YCuSe2 (space group C2/m), interstitial Se, in the growth that favours it most
functional: r2SCAN with HSE06 band edges
remark: further charges may be stable
formation energy with Fermi level at valence band top (charge 0): 2.35 eV
formation energy with Fermi level at valence band top (charge -1): 4.02 eV
formation energy with Fermi level at valence band top (charge -2): 5.88 eV

SrCa3Ag8 (space group R3m)
functional: r²SCAN
absorption of a small sphere in water (400 to 700 nm): 59 μm²/μm³
absorption of a small sphere in water (700 to 1350 nm): 2.2 μm²/μm³

Na5AuO4 (space group C2/m)
functional: r²SCAN
rms displacement along one axis at 0 K (Na): 0.063 Å
rms displacement along one axis at 0 K (Au): 0.031 Å
rms displacement along one axis at 0 K (O): 0.059 Å

La2Rh3IrAs4 (space group P-4m2)
functional: r²SCAN
resistivity times mean free path along worst axis: 35.1 ×10⁻¹⁶ Ω m²
spin polarisation of current: -5 %

Dy2O2(CN2) (space group P-3m1), (0001)-oriented surface, O-terminated, with Dy beneath, from the bulk band edges
functional: r²SCAN
remark: 4f levels left out
surface ionization energy: 6.2 eV

VP(10-10) (P63/mmc)/PbS(110) (Fm-3m) interface
functional: r2SCAN+rVV10
remark: this method failed a lab check: work of separation
work of separation: 0.85 J/m²

InGaSeS2 (space group Cmc21), (010) surface
functional: r²SCAN
surface energy: 0.0 J/m2

NiCr2S4 (space group C2/m)
functional: r²SCAN
bulk modulus: 81 GPa